TeO3 (space group R-3c); r2SCAN+rVV10; conventional cell volume (hexagonal axes, 24 atoms) 272.4 Å³; volume per atom 11.35 Å³
carbon (C) (space group C2/m); vdW-DF2; conventional cell volume (12 atoms) 75.72 Å³